{"formula": "triclinic CaZnFe(AsO4)2(O2)", "sg": "P-1, #2", "case": "(112)-oriented surface, terminated by a half-occupied layer of Ca, with O beneath, from the bulk band edges", "xc": "r2SCAN+U", "surface electron affinity [eV]": 7.06}
{"formula": "orthorhombic AgB3O5", "sg": "Pna21, #33", "case": "(100)-oriented surface, O-terminated, with O and B beneath, from the bulk band edges", "xc": "HSE", "surface electron affinity [eV]": 5.01}
{"formula": "Hf2ZrS4Te2", "sg": "C2/m", "case": "sheet, 2 layers", "xc": "rev-vdW-DF2", "surface electron affinity [eV]": 5.09}
{"formula": "MnInGaF6", "sg": "P312", "case": "(0001) surface, ending in half a plane of In over 3 F, from the bulk band edges", "xc": "r2SCAN+U", "surface electron affinity [eV]": 2.50}
{"formula": "trigonal TiSiC2", "sg": "P3m1, #156", "case": "(11-20)-oriented surface, thickness t = 9.7 Å", "xc": "GGA-PBEsol", "surface electron affinity [eV]": 3.37}
{"formula": "cubic K4SrU3O12", "sg": "Im-3m, #229", "case": "(100)-oriented surface, K4O2-terminated, with O beneath, from the bulk band edges", "xc": "HSE", "surface electron affinity [eV]": 1.08}
{"formula": "tetragonal TaVO5", "sg": "P4/n, #85", "case": "(001)-oriented surface, terminated by O (out of 5 O), with Ta, 4 O (out of 5 O) and 2 V beneath, from the bulk band edges", "xc": "HSE", "surface electron affinity [eV]": 6.73}
{"formula": "hexagonal neodymium(III) phosphate", "case": "(10-10)-oriented surface, terminated by 2 O, with 2 O and Nd2P2 beneath, from the bulk band edges", "xc": "HSE", "remark": "4f levels left out", "surface electron affinity [eV]": 1.60}
{"formula": "tetragonal Sr2MnTeO6", "sg": "I4/m, #87", "case": "(121)-oriented surface, terminated by a half-occupied layer of Te, with SrO beneath, from the bulk band edges", "xc": "r2SCAN+U", "surface electron affinity [eV]": 2.05}
{"formula": "luzonite-type InGa3P4", "sg": "P-43m", "case": "(100) surface, ending in half a plane of Ga over 2 P, from the bulk band edges", "xc": "HSE", "surface electron affinity [eV]": 3.28}
{"formula": "monoclinic Ba2Ca(HPO4)2(H2PO4)2", "sg": "P21/c, #14", "case": "(010)-oriented surface, H-terminated, with O, O, PO and H beneath, from the bulk band edges", "xc": "r²SCAN", "surface electron affinity [eV]": 1.06}
{"formula": "rhombohedral dibismuth tritelluride (Bi2Te3)", "sg": "R3m, #160", "case": "2D form, 3 monolayers", "xc": "r2SCAN+D4", "remark": "doubtful", "surface electron affinity [eV]": 4.52, "experimental value": "Bi2Te3 (R-3m): surface electron affinity = 5.2 eV"}